Simulation summary

r2SCAN+rVV10 predicts that NiTa2Te5 [Cmcm, #63] has a plasma frequency of 1.02 eV, a rms Fermi velocity of 2.29 ×10⁵ m/s, a resistivity times mean free path of 127 ×10⁻¹⁶ Ω m², a lowest plasma frequency of 0.30 eV, a highest plasma frequency of 1.63 eV and a resistivity times mean free path along best axis of 54.2 ×10⁻¹⁶ Ω m².
r2SCAN meta-GGA gives SnIn7Sr2 [P-4m2, #115] a plasma frequency of 4.67 eV, a rms Fermi velocity of 9.47 ×10⁵ m/s, a resistivity times mean free path of 23.1 ×10⁻¹⁶ Ω m², a lowest plasma frequency of 1.83 eV, a highest plasma frequency of 5.57 eV and a resistivity times mean free path along best axis of 16.6 ×10⁻¹⁶ Ω m².
r2SCAN meta-GGA gives CoNiCuGe2 [Pmma] a plasma frequency of 3.24 eV, a rms Fermi velocity of 3.43 ×10⁵ m/s, a resistivity times mean free path of 18.0 ×10⁻¹⁶ Ω m², a lowest plasma frequency of 2.64 eV, a highest plasma frequency of 3.55 eV and a resistivity times mean free path along best axis of 15.6 ×10⁻¹⁶ Ω m².
r2SCAN meta-GGA predicts that Al6ScLa [P-6m2, #187] has a plasma frequency of 3.82 eV, a rms Fermi velocity of 5.27 ×10⁵ m/s, a resistivity times mean free path of 19.3 ×10⁻¹⁶ Ω m², a lowest plasma frequency of 3.11 eV, a highest plasma frequency of 4.95 eV and a resistivity times mean free path along best axis of 11.8 ×10⁻¹⁶ Ω m².
r2SCAN meta-GGA predicts that ZnY4Se3 [I4/mmm, #139] has a plasma frequency of 2.41 eV, a rms Fermi velocity of 3.86 ×10⁵ m/s, a resistivity times mean free path of 36.2 ×10⁻¹⁶ Ω m², a lowest plasma frequency of 2.30 eV, a highest plasma frequency of 2.62 eV and a resistivity times mean free path along best axis of 27.8 ×10⁻¹⁶ Ω m².
r2SCAN meta-GGA predicts that AlRu2YC [Cmcm, #63] has a plasma frequency of 3.53 eV, a rms Fermi velocity of 3.02 ×10⁵ m/s, a resistivity times mean free path of 12.7 ×10⁻¹⁶ Ω m², a lowest plasma frequency of 2.23 eV, a highest plasma frequency of 4.27 eV and a resistivity times mean free path along best axis of 8.52 ×10⁻¹⁶ Ω m².
r2SCAN meta-GGA predicts that Sn4PdNi2 [R-3m, #166] has a plasma frequency of 6.22 eV, a rms Fermi velocity of 9.51 ×10⁵ m/s, a resistivity times mean free path of 12.2 ×10⁻¹⁶ Ω m², a lowest plasma frequency of 4.24 eV, a highest plasma frequency of 7.00 eV and a resistivity times mean free path along best axis of 9.70 ×10⁻¹⁶ Ω m².
r2SCAN meta-GGA gives Zn3Pt2Ti [C2/m, #12] a plasma frequency of 3.07 eV, a rms Fermi velocity of 4.31 ×10⁵ m/s, a resistivity times mean free path of 23.6 ×10⁻¹⁶ Ω m², a lowest plasma frequency of 1.80 eV, a highest plasma frequency of 4.24 eV and a resistivity times mean free path along best axis of 13.3 ×10⁻¹⁶ Ω m².
r2SCAN meta-GGA predicts that Cr2AlB6 [P6/mmm] has a plasma frequency of 3.32 eV, a rms Fermi velocity of 4.24 ×10⁵ m/s, a resistivity times mean free path of 20.4 ×10⁻¹⁶ Ω m², a lowest plasma frequency of 2.93 eV, a highest plasma frequency of 3.49 eV and a resistivity times mean free path along best axis of 19.7 ×10⁻¹⁶ Ω m².
r2SCAN meta-GGA predicts that InAg2Tm [Fm-3m, #225] has a plasma frequency of 5.16 eV, a rms Fermi velocity of 7.89 ×10⁵ m/s and a resistivity times mean free path of 15.6 ×10⁻¹⁶ Ω m².
r2SCAN meta-GGA gives MgRuPtSn [Pmmm] a plasma frequency of 4.14 eV, a rms Fermi velocity of 5.80 ×10⁵ m/s, a resistivity times mean free path of 18.6 ×10⁻¹⁶ Ω m², a lowest plasma frequency of 3.77 eV, a highest plasma frequency of 4.69 eV and a resistivity times mean free path along best axis of 15.2 ×10⁻¹⁶ Ω m².
r2SCAN meta-GGA predicts that Rh5Sr2As4 [Fmmm, #69] has a plasma frequency of 3.14 eV, a rms Fermi velocity of 3.85 ×10⁵ m/s, a resistivity times mean free path of 21.8 ×10⁻¹⁶ Ω m², a lowest plasma frequency of 1.99 eV, a highest plasma frequency of 4.50 eV and a resistivity times mean free path along best axis of 11.5 ×10⁻¹⁶ Ω m².
r2SCAN meta-GGA predicts that Pt3PdNi6 [P21/m, #11] has a plasma frequency of 4.51 eV, a rms Fermi velocity of 3.33 ×10⁵ m/s, a resistivity times mean free path of 12.5 ×10⁻¹⁶ Ω m², a lowest plasma frequency of 4.37 eV, a highest plasma frequency of 4.59 eV and a resistivity times mean free path along best axis of 11.6 ×10⁻¹⁶ Ω m².
r2SCAN meta-GGA gives Au4Pd5V [P4/mmm, #123] a plasma frequency of 4.60 eV, a rms Fermi velocity of 4.52 ×10⁵ m/s, a resistivity times mean free path of 11.8 ×10⁻¹⁶ Ω m², a lowest plasma frequency of 2.83 eV, a highest plasma frequency of 5.27 eV and a resistivity times mean free path along best axis of 8.95 ×10⁻¹⁶ Ω m².
r2SCAN meta-GGA gives ZnFeMn6N2 [P4/mmm, #123] a plasma frequency of 2.17 eV, a rms Fermi velocity of 2.40 ×10⁵ m/s, a resistivity times mean free path of 27.7 ×10⁻¹⁶ Ω m², a lowest plasma frequency of 1.34 eV, a highest plasma frequency of 2.49 eV and a resistivity times mean free path along best axis of 22.4 ×10⁻¹⁶ Ω m².
r2SCAN+rVV10 predicts that SnCu2Tl3Br9 [P-3m1, #164] has a plasma frequency of 1.73 eV, a rms Fermi velocity of 3.89 ×10⁵ m/s, a resistivity times mean free path of 70.2 ×10⁻¹⁶ Ω m², a lowest plasma frequency of 1.49 eV, a highest plasma frequency of 1.84 eV and a resistivity times mean free path along best axis of 64.9 ×10⁻¹⁶ Ω m².
r2SCAN+U+rVV10 predicts that MnCuNa2I6 [R3, #146] has a plasma frequency of 0.86 eV, a rms Fermi velocity of 1.33 ×10⁵ m/s, a resistivity times mean free path of 98.0 ×10⁻¹⁶ Ω m², a lowest plasma frequency of 0.31 eV, a highest plasma frequency of 1.03 eV and a resistivity times mean free path along best axis of 70.0 ×10⁻¹⁶ Ω m².
r2SCAN meta-GGA predicts that MgY3Ca3S8 [R-3m, #166] has a plasma frequency of 2.60 eV, a rms Fermi velocity of 5.42 ×10⁵ m/s, a resistivity times mean free path of 39.8 ×10⁻¹⁶ Ω m², a lowest plasma frequency of 2.52 eV, a highest plasma frequency of 2.63 eV and a resistivity times mean free path along best axis of 39.1 ×10⁻¹⁶ Ω m².
r2SCAN meta-GGA gives Y6GeSe3S2 [C2/m, #12] a plasma frequency of 4.04 eV, a rms Fermi velocity of 6.45 ×10⁵ m/s, a resistivity times mean free path of 20.3 ×10⁻¹⁶ Ω m², a lowest plasma frequency of 3.53 eV, a highest plasma frequency of 4.30 eV and a resistivity times mean free path along best axis of 18.2 ×10⁻¹⁶ Ω m².
r2SCAN meta-GGA gives VNb4Ti [P-1, #2] a plasma frequency of 4.77 eV, a rms Fermi velocity of 3.40 ×10⁵ m/s, a resistivity times mean free path of 7.92 ×10⁻¹⁶ Ω m², a lowest plasma frequency of 3.94 eV, a highest plasma frequency of 5.26 eV and a resistivity times mean free path along best axis of 6.47 ×10⁻¹⁶ Ω m².
r2SCAN meta-GGA gives Ca2Rh4ZnGe3 [P-4m2] a plasma frequency of 3.95 eV, a rms Fermi velocity of 5.27 ×10⁵ m/s, a resistivity times mean free path of 17.1 ×10⁻¹⁶ Ω m², a lowest plasma frequency of 3.26 eV, a highest plasma frequency of 4.26 eV and a resistivity times mean free path along best axis of 14.7 ×10⁻¹⁶ Ω m².
r2SCAN meta-GGA gives Pt2RhMo [I-4m2, #119] a plasma frequency of 5.30 eV, a rms Fermi velocity of 4.19 ×10⁵ m/s, a resistivity times mean free path of 8.06 ×10⁻¹⁶ Ω m², a lowest plasma frequency of 4.90 eV, a highest plasma frequency of 5.48 eV and a resistivity times mean free path along best axis of 7.59 ×10⁻¹⁶ Ω m².
r2SCAN meta-GGA gives Cu5Pd4Ge [P-1, #2] a plasma frequency of 5.21 eV, a rms Fermi velocity of 7.15 ×10⁵ m/s, a resistivity times mean free path of 13.7 ×10⁻¹⁶ Ω m², a lowest plasma frequency of 4.12 eV, a highest plasma frequency of 6.34 eV and a resistivity times mean free path along best axis of 9.63 ×10⁻¹⁶ Ω m².
r2SCAN meta-GGA gives Ga4IrNi2Sr [R-3m, #166] a plasma frequency of 4.22 eV, a rms Fermi velocity of 5.15 ×10⁵ m/s, a resistivity times mean free path of 15.3 ×10⁻¹⁶ Ω m², a lowest plasma frequency of 1.99 eV, a highest plasma frequency of 4.97 eV and a resistivity times mean free path along best axis of 11.5 ×10⁻¹⁶ Ω m².
r2SCAN meta-GGA predicts that In13Ba7 [P-3m1, #164] has a plasma frequency of 3.24 eV, a rms Fermi velocity of 5.38 ×10⁵ m/s, a resistivity times mean free path of 27.9 ×10⁻¹⁶ Ω m², a lowest plasma frequency of 2.07 eV, a highest plasma frequency of 3.69 eV and a resistivity times mean free path along best axis of 22.8 ×10⁻¹⁶ Ω m².
r2SCAN meta-GGA gives Al2Ga3Mg [Cmmm, #65] a plasma frequency of 10.19 eV, a rms Fermi velocity of 13.9 ×10⁵ m/s, a resistivity times mean free path of 6.89 ×10⁻¹⁶ Ω m², a lowest plasma frequency of 9.64 eV, a highest plasma frequency of 10.62 eV and a resistivity times mean free path along best axis of 6.41 ×10⁻¹⁶ Ω m².
r2SCAN meta-GGA predicts that Zn4Mg2Y [Immm, #71] has a plasma frequency of 5.21 eV, a rms Fermi velocity of 6.69 ×10⁵ m/s, a resistivity times mean free path of 13.4 ×10⁻¹⁶ Ω m², a lowest plasma frequency of 3.37 eV, a highest plasma frequency of 6.26 eV and a resistivity times mean free path along best axis of 10.2 ×10⁻¹⁶ Ω m².
r2SCAN+rVV10 gives PtSbTe4 [P2/m, #10] a plasma frequency of 3.70 eV, a rms Fermi velocity of 6.19 ×10⁵ m/s, a resistivity times mean free path of 23.5 ×10⁻¹⁶ Ω m², a lowest plasma frequency of 3.24 eV, a highest plasma frequency of 4.03 eV and a resistivity times mean free path along best axis of 19.7 ×10⁻¹⁶ Ω m².
r2SCAN+rVV10 predicts that CoNiS4 [P2/m, #10] has a plasma frequency of 3.51 eV, a rms Fermi velocity of 5.28 ×10⁵ m/s, a resistivity times mean free path of 22.3 ×10⁻¹⁶ Ω m², a lowest plasma frequency of 2.75 eV, a highest plasma frequency of 3.90 eV and a resistivity times mean free path along best axis of 18.6 ×10⁻¹⁶ Ω m².
r2SCAN meta-GGA gives Pd2Ti3Si3 [Cmcm, #63] a plasma frequency of 2.68 eV, a rms Fermi velocity of 2.60 ×10⁵ m/s, a resistivity times mean free path of 19.3 ×10⁻¹⁶ Ω m², a lowest plasma frequency of 2.26 eV, a highest plasma frequency of 3.23 eV and a resistivity times mean free path along best axis of 14.3 ×10⁻¹⁶ Ω m².
r2SCAN meta-GGA predicts that Heusler CuAuZn2 [Fm-3m] has a plasma frequency of 9.37 eV, a rms Fermi velocity of 14.3 ×10⁵ m/s and a resistivity times mean free path of 8.05 ×10⁻¹⁶ Ω m².
r2SCAN meta-GGA gives CaCo2Si2 [I4/mmm] a plasma frequency of 4.15 eV, a rms Fermi velocity of 5.55 ×10⁵ m/s, a resistivity times mean free path of 16.2 ×10⁻¹⁶ Ω m², a lowest plasma frequency of 3.72 eV, a highest plasma frequency of 4.91 eV and a resistivity times mean free path along best axis of 12.8 ×10⁻¹⁶ Ω m².